Simulation summary

Calculations on NpBi₂ [Cmce, no. 64] with MACE-MPA-0 (machine-learned potential) yield a unit cell volume of 728.3 Å³, a number of atoms in the cell of 24 and a volume per atom of 30.34 Å³.

With DFT-PBE, we obtain for La₄Hf₃ZrO₁₄ [R3̄m, no. 166] a unit cell volume (hexagonal axes) of 954.8 Å³, a number of formula units Z of 3 and a volume per atom of 14.47 Å³.

With GFN1-xTB (tight binding), we obtain for Sn₃Si₅Ge₄ [P31m, no. 157] a unit cell volume (12 atoms) of 303.4 Å³.

Calculations on In2GaN3 [Pna21] with DFT (r2SCAN) yield a unit cell volume of 337.0 Å³ and a number of atoms in the cell of 24.

With DFT (r2SCAN), we obtain for Ta₂₄W₇Mn [Fmmm, no. 69] a unit cell volume of 2212 Å³ and a number of formula units Z of 4.

With PET-MAD-S 1.6 (machine-learned potential), we obtain for Na₂PbGeTeSe₃ [Cm, no. 8] a unit cell volume (16 atoms) of 432.6 Å³.

With DFT (r2SCAN), we obtain for CrNi2B4 [P42/mmc] a unit cell volume of 109.8 Å³ and a number of atoms in the cell of 14.

Calculations on Au₃As [Pm3̄m, no. 221] with PET-MAD-S 1.6 (machine-learned potential) yield a unit cell volume of 116.4 Å³, a number of atoms in the cell of 4 and a volume per atom of 29.09 Å³.

With PET-MAD-S 1.6 (machine-learned potential), we obtain for Ca₆Sn₂NF [Fm3̄m, no. 225] a unit cell volume of 938.3 Å³ and a number of atoms in the cell of 40.

Calculations on AuSbSe₂ [R3̄m, no. 166] with LAK yield a unit cell volume (hexagonal axes) of 300.9 Å³, a number of formula units Z of 3 and a volume per atom of 25.08 Å³.

With DFT (r2SCAN), we obtain for Ta₁₀C₉ [C2/m, no. 12] a unit cell volume (38 atoms) of 439.3 Å³.

With CHGNet 0.3.0 (machine-learned potential), we obtain for Bi₂VSbO₈ [I4̄, no. 82] a unit cell volume (24 atoms) of 326.6 Å³.

With DFT-PBEsol, we obtain for C11b molybdenum digermanide a unit cell volume (Z = 2) of 89.01 Å³.

Calculations on CrRuIrGa [F4̄3m, no. 216] with DFT-PBEsol (remark: not the ground state) yield a unit cell volume (16 atoms) of 212.2 Å³ and a volume per atom of 13.27 Å³.

With optB88-vdW, we obtain for rock salt rubidium bromide [Fm3̄m, no. 225] a unit cell volume (Z = 4) of 326.8 Å³.

With PBEsol+D3, we obtain for Mg4SeO3 [Pm-3m] a unit cell volume (Z = 1) of 100.3 Å³.

Calculations on YRhAgAu [Pmmm, no. 47] with DFT (r2SCAN) yield a unit cell volume (4 atoms) of 72.56 Å³.

With DFT (r2SCAN), we obtain for Y₇O₆F₉ [C2, no. 5] a unit cell volume of 1157 Å³ and a number of formula units Z of 4.

Calculations on TiTaSi₄ [F222, no. 22] with PET-MAD-S 1.6 (machine-learned potential) yield a unit cell volume (Z = 4) of 338.2 Å³.

With DFT-PBE, we obtain for Ni₃Fe [P6̄m2, no. 187] a unit cell volume (Z = 1) of 44.29 Å³.

With revPBE+D3, we obtain for Rb₃Nb₂AsSe₁₁ [Cc, no. 9] a unit cell volume of 1897 Å³ and a number of atoms in the cell of 68.

With DFT-PBEsol, we obtain for AuSn [P2₁/m, no. 11] a unit cell volume of 85.79 Å³, a number of formula units Z of 2 and a volume per atom of 21.45 Å³.

With PET-OMAD-S (machine-learned potential), we obtain for HfSi₇C₈ [Pm, no. 6] a unit cell volume (Z = 1) of 176.2 Å³.

With DFT (LDA), we obtain for sulphur dioxide (SO₂) [Aea2, no. 41] a unit cell volume (Z = 4) of 166.5 Å³ and a volume per atom of 13.88 Å³.

Calculations on Cu₁₃O₇ [C2/m, no. 12] with r2SCAN+U+rVV10 yield a unit cell volume of 1042 Å³, a number of atoms in the cell of 80 and a volume per atom of 13.03 Å³.

With PET-MAD-S 1.6 (machine-learned potential), we obtain for Ta4SeS [P4mm] a unit cell volume of 110.1 Å³ and a number of atoms in the cell of 6.

Calculations on BaAl2B2O7 [Cmcm] with DFT-PBEsol yield a unit cell volume of 567.5 Å³, a number of formula units Z of 4 and a volume per atom of 11.82 Å³.

With DFT (r2SCAN), we obtain for BaCaTe₂ [R3̄m, no. 166] a unit cell volume (hexagonal axes) of 456.4 Å³ and a number of atoms in the cell of 12.

Calculations on AlB₂P₂As [I4̄m2, no. 119] with DFT-PBEsol yield a unit cell volume of 179.8 Å³ and a number of formula units Z of 2.

With PET-OMat-S (machine-learned potential), we obtain for HfTi [Cmmm, no. 65] a unit cell volume (4 atoms) of 79.31 Å³.

Calculations on Bi₂Si₃O₉ [P6₃/m, no. 176] with r2SCAN0 yield a unit cell volume (28 atoms) of 380.5 Å³.

With DFT (r2SCAN), we obtain for In3GaP3Sb [Cm] a unit cell volume of 422.2 Å³ and a number of formula units Z of 2.